DFT results

At the hybrid DFT (HSE06) level, TaW3Mo4Ru4Pt4 [Immm, no. 71] shows a cell volume (Z = 2) of 473.4 Å³.
According to hybrid DFT (HSE06), Mn6Al2GaSi3 [Immm, no. 71] (remark: doubtful: it relaxed to a cell whose proportions differ from the given one's by over 8%) has a cell volume of 354.1 Å³ and a number of atoms in the cell of 24.
According to HSE06+D3, HfRuBr6 [P-31m] has a unit-cell volume of 244.2 Å³ and a number of atoms in the cell of 8.
At the r2SCAN+rVV10 level, C7H14ClNO2 [P21/m, no. 11] shows a unit cell volume of 413.0 Å³, a number of atoms in the cell of 50 and a volume per atom of 8.260 Å³.